{"formula": "monoclinic BeLi₂SiTe₄", "sg": "No. 7", "xc": "r²SCAN", "total spin moment [μB/formula unit]": 0.00}
{"formula": "BaMgSb2", "sg": "Pnma", "xc": "r2SCAN+rVV10", "total spin moment [μB/formula unit]": 0.00}